{"formula": "PrGaO₃", "sg": "R3̄c", "case": "ion: H, by: interstitial, directions: 3", "xc": "HSE06 (on a learned potential's structures, which DFT didn't relax again where its forces were small, with any size correction from that potential's own relaxations, and in HSE06's lattice)", "remark": "here with no correction for the supercell's size", "migration barrier for interstitial H in all three directions, by HSE06 [eV]": 0.45}